Calculated properties

According to PET-OMAD-S (machine-learned potential), Na3LuCl6 (R-3) has a volume of the conventional unit cell (hexagonal axes) of 770.1 Å³, a number of atoms in the cell of 30 and a volume per atom of 25.67 Å³.

At the RPBE level, rock salt zirconium nitride (Fm-3m) shows a volume of the conventional unit cell (Z = 4) of 98.48 Å³ and a volume per atom of 12.31 Å³.